tetragonal HfSrLi₂F₈ (space group No. 82)
functional: DFT-HSE06
calculated band gap: 9.46 eV

tetragonal Pt₃IrLa₂Ge₄ (space group No. 115)
functional: DFT-r2SCAN
mean Bader charge (La): 1.64 e
mean Bader charge (Ir): -0.86 e
mean Bader charge (Pt): -1.17 e
mean Bader charge (Ge): 0.27 e

Ba2YNbO6 (space group Fm-3m)
functional: AM05
lowest optical phonon at the zone centre (negative if imaginary): -74.01 cm⁻¹

Nb2BAs (space group P63/mmc)
functional: DFT-r2SCAN
interband ε2 (3 eV): 17
interband ε2 (5 eV): 15

InSb2Se (space group Cm)
functional: DFT-HSE06
calculated band gap: 0.00 eV

monoclinic Ga₃NiCa₂ (space group No. 8)
functional: DFT-r2SCAN
bulk modulus: 60 GPa

tetragonal AlGa₇Ca₂ (space group No. 115)
functional: DFT-r2SCAN
mean Bader basin volume (Ca): 14.8 Å³
mean Bader basin volume (Ga): 22.1 Å³
mean Bader basin volume (Al): 13.5 Å³

monoclinic ZnHgCd₂Se₄ (space group No. 8), ε_biax = -0.8% in the (001) plane
functional: PET-OMat-S (machine-learned potential)
remark: without LO-TO splitting
top optical phonon: 195 cm-1

orthorhombic MnNbP (space group No. 62), j: 0.38, double counting: fixed, bands: r2scan, kelvin: 600
functional: r²SCAN+DMFT at 600 K with J = 0.38 eV and a fixed double counting
magnetic ions' share of the states at the poorer edge of the gap by DMFT, taken as 0 if there is no gap or a wide band sets it: 0.00 %

monoclinic FeLi₃O₂F₂ (space group No. 13)
functional: r²SCAN+U
net moment: 0.00 μB/atom

Zr2CN (space group R-3m)
functional: DFT-r2SCAN
volume: 12.6 Å³/atom

B1 caesium hydride
functional: HSEsol
elastic constant C33: 26.7 GPa
elastic constant C44: 5.5 GPa
elastic constant C66: 5.5 GPa

LaCo5P3 (space group Cmcm)
functional: DFT-r2SCAN
elastic constant (C11): 298 GPa
elastic constant (C12): 86.9 GPa
elastic constant (C13): 121 GPa
elastic constant (C22): 352 GPa
elastic constant (C23): 89.2 GPa
elastic constant (C33): 338 GPa

monoclinic SnHgAg₂SeS₃ (space group No. 8)
functional: r²SCAN + spin-orbit coupling
remark: The undoped crystal's own electrons and holes change the coefficient by 10 μV/K or more up to 10¹⁸ per cm³ at 300 K, up to 10¹⁹ at 600 K and up to 10²⁰ at 900 K, and the second set's often at heavier doping and lower temperature too. Those values, of which some even have their sign reversed, hang on the gap, and on giving electrons and holes the same relaxation time. r2SCAN usually makes a gap too narrow. HSE06 gives these bands a gap of 0.83 eV
undoped carriers of each sign (300 K): 5.8e+16 per cm³
undoped carriers of each sign (600 K): 1.7e+18 per cm³
undoped carriers of each sign (900 K): 7.4e+18 per cm³

tetragonal Pt₁₂Ni₃W (space group No. 123)
functional: DFT-r2SCAN
nearest neighbours (Ni–Pt): 2.70 Å
nearest neighbours (Pt–Pt): 2.72 Å
nearest neighbours (W–Pt): 2.74 Å

orthorhombic Au₅Ru₃ (space group No. 31)
functional: DFT-r2SCAN
density: 16.45 g/cm³
energy above competing phases: 51 meV/atom
cohesive energy: 4.45 eV/atom
states at Fermi level: 0.48 per eV per atom

CdSnGeAsP (space group P1), (001) surface
functional: the study of adsorption in HSE06+D4 (starting from r²SCAN+rVV10's structures)
adsorption energy of CO by HSE06+D4: -0.32 eV

orthorhombic FeTaSi (space group No. 63)
functional: DFT-r2SCAN
field gradient Vzz (Ta): 10.9 ×10²¹ V/m²
field gradient's asymmetry (Ta): 0.25
quadrupole coupling size (Ta): 833 MHz
highest NQR line (Ta): 177 MHz
field gradient Vzz (Fe): 1.29 ×10²¹ V/m²
field gradient's asymmetry (Fe): 0.99

Ge(110) [Fd3̄m]/CaIn₂P₂(101̄0) [P6₃/mmc] interface, coincidence cell 2
functional: r²SCAN+rVV10 with HSE06 band edges
valence offset (film less substrate): -0.0732 eV
conduction offset (film less substrate): -0.544 eV

SrTa2O6 (space group Pnma), (010) surface, ending in half a plane of SrO2 over O
functional: DFT-r2SCAN
calculated gap at face: 3.61 eV

B1 holmium monoantimonide
functional: r²SCAN+rVV10
energy of formation: -1.37 eV/atom

tetragonal AlNdGe (space group No. 109)
functional: r²SCAN+rVV10
longitudinal speed of sound: 5.20 km/s
transverse speed of sound: 3.14 km/s
Debye temperature: 367 K

NiGaCr4Se8 (space group F-43m), (111) surface, ending in half a plane of Cr over Ni, from the bulk band edges
functional: DFT-HSE06
surface electron affinity: 4.68 eV

tetragonal Ir₂V₂Ca (space group No. 139)
functional: DFT-r2SCAN
shear modulus: 55.8 GPa
Young's modulus: 149 GPa
Poisson ratio: 0.33
density: 9.61 g/cm³
hydrostatic bulk modulus: 147 GPa
universal anisotropy index: 0.01

tetragonal In₂PdRhBa (space group No. 129)
functional: DFT-r2SCAN
unscreened plasma energy of free electrons: 4.01 eV
least unscreened plasma energy over polarisations: 2.97 eV
lowest plasmon: 10.32 eV
plasmonic quality −ε1/ε2 at 633 nm: 0.55
sunlight absorbed by an opaque piece: 37 %
daylight through a 10 nm film: 34 %

tetragonal Cr₈WTaHf₂ (space group No. 115)
functional: DFT-PBEsol
energy of formation: -0.07 eV/atom

Sr2RhAuAl4 (space group Amm2)
functional: DFT-r2SCAN
permittivity at 633 nm (ε1): -5.2
permittivity at 633 nm (ε2): 10

orthorhombic PtIrSi₂ (space group No. 26)
functional: DFT-r2SCAN
plasma frequency: 4.01 eV
rms Fermi velocity: 8.41 ×10⁵ m/s
resistivity times mean free path: 26.1 ×10⁻¹⁶ Ω m²
lowest plasma frequency: 2.93 eV
highest plasma frequency: 5.52 eV
resistivity times mean free path along best axis: 14.0 ×10⁻¹⁶ Ω m²

monoclinic SrBaI₄ (space group No. 11)
functional: DFT-HSE06
calculated least direct gap: 4.32 eV

CuMnAs(001) [P4/nmm] deposited on Bi₂TeO₆(010) [Cmce]
functional: r²SCAN+rVV10
shortest distance across: 2.00 Å
interface dipole: -1.05 eV

monoclinic TiMnLiO₄ (space group No. 15)
functional: DFT-HSE06
sizes of the largest moments within atomic spheres (Mn): 3.31 μB

indium zinc germanium oxide glass (In₀.₄₅Zn₀.₃₂Ge₀.₂₃O₁.₄₅₅)
functional: r²SCAN+rVV10
remark: a learned potential made the glass; this method failed its lab check; its conductivities tend to be low
Allen-Feldman thermal conductivity (100 K): 0.424 W/(m K)
Allen-Feldman thermal conductivity (150 K): 0.543 W/(m K)
Allen-Feldman thermal conductivity (200 K): 0.621 W/(m K)
Allen-Feldman thermal conductivity (250 K): 0.673 W/(m K)
Allen-Feldman thermal conductivity (400 K): 0.752 W/(m K)
Allen-Feldman thermal conductivity (500 K): 0.775 W/(m K)